Simulation summary

| compound | space group | method | result |
|---|---|---|---|
| BaMgCdF₆ | Imma | DFT (r2SCAN) | average atomic basin volume of barium from Bader analysis 24.5 Å³; average atomic basin volume of magnesium from Bader analysis 4.3 Å³; average atomic basin volume of cadmium from Bader analysis 14.1 Å³; average atomic basin volume of fluorine from Bader analysis 14.2 Å³ |
| Ce₂HfVN₅ | Cmc2₁ | DFT (r2SCAN) | average atomic basin volume of cerium from Bader analysis 16.3 Å³; average atomic basin volume of hafnium from Bader analysis 10.6 Å³; average atomic basin volume of vanadium from Bader analysis 7.9 Å³; average atomic basin volume of nitrogen from Bader analysis 12.9 Å³ |
| CaRh₂Si₂ | I4/mmm | DFT (r2SCAN) | average atomic basin volume of calcium from Bader analysis 12.8 Å³; average atomic basin volume of rhodium from Bader analysis 19.9 Å³; average atomic basin volume of silicon from Bader analysis 15.2 Å³ |
| Sr10Mg5W2Mo3O30 | C2/m | DFT (r2SCAN) | average atomic basin volume of strontium from Bader analysis 15.8 Å³; average atomic basin volume of magnesium from Bader analysis 4.4 Å³; average atomic basin volume of tungsten from Bader analysis 8.3 Å³; average atomic basin volume of molybdenum from Bader analysis 8.2 Å³; average atomic basin volume of oxygen from Bader analysis 13.2 Å³ |
| Fe₅NiIr₄ | P4/mmm | DFT (r2SCAN) | average atomic basin volume of iron from Bader analysis 9.6 Å³; average atomic basin volume of nickel from Bader analysis 12.3 Å³; average atomic basin volume of iridium from Bader analysis 17.4 Å³ |
| NiTi₂(PO₄)₃ | R3̄c | r2SCAN+U | average atomic basin volume of nickel from Bader analysis 10.4 Å³; average atomic basin volume of titanium from Bader analysis 7.3 Å³; average atomic basin volume of phosphorus from Bader analysis 2.8 Å³; average atomic basin volume of oxygen from Bader analysis 15.1 Å³ |
| VW7 | R-3m | DFT (r2SCAN) | average atomic basin volume of vanadium from Bader analysis 10.3 Å³; average atomic basin volume of tungsten from Bader analysis 16.3 Å³ |
| YCoSn₃ | I4mm | DFT (r2SCAN) | average atomic basin volume of yttrium from Bader analysis 18.3 Å³; average atomic basin volume of cobalt from Bader analysis 16.3 Å³; average atomic basin volume of tin from Bader analysis 26.6 Å³ |
| Au₃TiTe₄ | P4̄3m | r2SCAN+rVV10 | average atomic basin volume of gold from Bader analysis 26.9 Å³; average atomic basin volume of titanium from Bader analysis 11.6 Å³; average atomic basin volume of tellurium from Bader analysis 34.7 Å³ |
| La₂PdCu₆Al₃ | P2/m | DFT (r2SCAN) | average atomic basin volume of lanthanum from Bader analysis 21.2 Å³; average atomic basin volume of palladium from Bader analysis 21.5 Å³; average atomic basin volume of copper from Bader analysis 16.5 Å³; average atomic basin volume of aluminum from Bader analysis 12.7 Å³ |
| CuSbF₅ | C2/c | r2SCAN+U+rVV10 | average atomic basin volume of copper from Bader analysis 9.3 Å³; average atomic basin volume of antimony from Bader analysis 18.5 Å³; average atomic basin volume of fluorine from Bader analysis 14.1 Å³ |
| V₂CuAl₃ | P6₃/mmc | DFT (r2SCAN) | average atomic basin volume of vanadium from Bader analysis 13.6 Å³; average atomic basin volume of copper from Bader analysis 22.6 Å³; average atomic basin volume of aluminum from Bader analysis 10.4 Å³ |
| ScTa₄C₅ | R3̄m | DFT (r2SCAN) | average atomic basin volume of scandium from Bader analysis 8.9 Å³; average atomic basin volume of tantalum from Bader analysis 10.7 Å³; average atomic basin volume of carbon from Bader analysis 12.3 Å³ |
| C5H5ClNO4Re | P21/c | r2SCAN+rVV10 | average atomic basin volume of nitrogen from Bader analysis 12.3 Å³; average atomic basin volume of hydrogen from Bader analysis 4.9 Å³; average atomic basin volume of rhenium from Bader analysis 11.8 Å³; average atomic basin volume of carbon from Bader analysis 10.0 Å³; average atomic basin volume of oxygen from Bader analysis 18.2 Å³; average atomic basin volume of chlorine from Bader analysis 29.0 Å³ |
| La₂HfO₅ | Pnma | DFT (r2SCAN) | average atomic basin volume of lanthanum from Bader analysis 18.9 Å³; average atomic basin volume of hafnium from Bader analysis 10.5 Å³; average atomic basin volume of oxygen from Bader analysis 15.2 Å³ |
| NdTb3S6 | P21/m | DFT (r2SCAN) | average atomic basin volume of neodymium from Bader analysis 18.9 Å³; average atomic basin volume of terbium from Bader analysis 16.2 Å³; average atomic basin volume of sulfur from Bader analysis 28.7 Å³ |
| Zr₃Rh₄Ge₂Si₂ | Immm | DFT (r2SCAN) | average atomic basin volume of zirconium from Bader analysis 13.8 Å³; average atomic basin volume of rhodium from Bader analysis 17.9 Å³; average atomic basin volume of germanium from Bader analysis 19.3 Å³; average atomic basin volume of silicon from Bader analysis 12.1 Å³ |
| CoF₂ | Fm3̄m | r2SCAN+U | average atomic basin volume of cobalt from Bader analysis 9.1 Å³; average atomic basin volume of fluorine from Bader analysis 10.9 Å³ |
| Hf₅O₂N₅ | C2/m | DFT (r2SCAN) | average atomic basin volume of hafnium from Bader analysis 10.4 Å³; average atomic basin volume of oxygen from Bader analysis 11.7 Å³; average atomic basin volume of nitrogen from Bader analysis 12.7 Å³ |
| Rb₂KTlF₆ | P2₁/c | DFT (r2SCAN) | average atomic basin volume of rubidium from Bader analysis 27.1 Å³; average atomic basin volume of potassium from Bader analysis 18.9 Å³; average atomic basin volume of thallium from Bader analysis 15.0 Å³; average atomic basin volume of fluorine from Bader analysis 17.8 Å³ |
| MgCdGa₄S₈ | P4̄ | DFT (r2SCAN) | average atomic basin volume of magnesium from Bader analysis 6.5 Å³; average atomic basin volume of cadmium from Bader analysis 19.9 Å³; average atomic basin volume of gallium from Bader analysis 12.5 Å³; average atomic basin volume of sulfur from Bader analysis 29.9 Å³ |
| HfNbSn | P4/nmm | DFT (r2SCAN) | average atomic basin volume of hafnium from Bader analysis 17.4 Å³; average atomic basin volume of niobium from Bader analysis 17.9 Å³; average atomic basin volume of tin from Bader analysis 27.2 Å³ |
| Y12Cu5Sn | Immm | DFT (r2SCAN) | average atomic basin volume of yttrium from Bader analysis 22.5 Å³; average atomic basin volume of copper from Bader analysis 29.9 Å³; average atomic basin volume of tin from Bader analysis 48.8 Å³ |
| BaCaAg₂Bi₂ | P3̄m1 | r2SCAN+rVV10 | average atomic basin volume of barium from Bader analysis 29.4 Å³; average atomic basin volume of calcium from Bader analysis 14.7 Å³; average atomic basin volume of silver from Bader analysis 26.1 Å³; average atomic basin volume of bismuth from Bader analysis 39.5 Å³ |
| SrPd₄In | F4̄3m | DFT (r2SCAN) | average atomic basin volume of strontium from Bader analysis 16.5 Å³; average atomic basin volume of palladium from Bader analysis 18.9 Å³; average atomic basin volume of indium from Bader analysis 20.9 Å³ |
| Bi₃Sb₂Te₂ | C2/m | r2SCAN+rVV10 | average atomic basin volume of bismuth from Bader analysis 30.6 Å³; average atomic basin volume of antimony from Bader analysis 36.2 Å³; average atomic basin volume of tellurium from Bader analysis 39.6 Å³ |
| UHSeS | R3m | r2SCAN+rVV10 | average atomic basin volume of uranium from Bader analysis 17.3 Å³; average atomic basin volume of hydrogen from Bader analysis 5.3 Å³; average atomic basin volume of selenium from Bader analysis 29.4 Å³; average atomic basin volume of sulfur from Bader analysis 26.6 Å³ |
| C₂₂H₃₄Al₂N₂ | P1̄ | r2SCAN+rVV10 | average atomic basin volume of nitrogen from Bader analysis 13.9 Å³; average atomic basin volume of hydrogen from Bader analysis 6.9 Å³; average atomic basin volume of aluminum from Bader analysis 4.8 Å³; average atomic basin volume of carbon from Bader analysis 12.0 Å³ |
| CoFeSb₄O₁₂ | Cmmm | r2SCAN+U | average atomic basin volume of cobalt from Bader analysis 8.9 Å³; average atomic basin volume of iron from Bader analysis 9.1 Å³; average atomic basin volume of antimony from Bader analysis 9.0 Å³; average atomic basin volume of oxygen from Bader analysis 12.6 Å³ |
| Ca4Ag3Si | R-3m | DFT (r2SCAN) | average atomic basin volume of calcium from Bader analysis 14.7 Å³; average atomic basin volume of silver from Bader analysis 32.8 Å³; average atomic basin volume of silicon from Bader analysis 38.4 Å³ |
| HfTiTa2B4 | Pmm2 | DFT (r2SCAN) | average atomic basin volume of hafnium from Bader analysis 13.5 Å³; average atomic basin volume of titanium from Bader analysis 10.1 Å³; average atomic basin volume of tantalum from Bader analysis 13.2 Å³; average atomic basin volume of boron from Bader analysis 10.5 Å³ |
| Ho(C2O4)F·4H2O | C2/c | r2SCAN+rVV10 | average atomic basin volume of holmium from Bader analysis 12.5 Å³; average atomic basin volume of hydrogen from Bader analysis 2.0 Å³; average atomic basin volume of carbon from Bader analysis 5.0 Å³; average atomic basin volume of oxygen from Bader analysis 17.0 Å³; average atomic basin volume of fluorine from Bader analysis 14.2 Å³ |